monoclinic Cu2RuO3 (C2/m) was studied in DFT (r2SCAN), where its unit cell volume equals 267.1 Å³, its number of atoms in the cell equals 24 and its volume per atom equals 11.13 Å³.
Within PET-OMat-S (machine-learned potential), cubic Na2S (Fm-3m) is found to have a conventional cell volume of 283.3 Å³ and a number of atoms in the cell of 12.
cubic Laves phase NaPt2 was studied in PET-OMat-S (machine-learned potential), where its unit cell volume equals 435.5 Å³ and its number of atoms in the cell equals 24.
Within PBE+U, orthorhombic Gd5Cu2In3 (Cmcm) is found to have a cell volume of 1053 Å³ and a number of formula units Z of 4.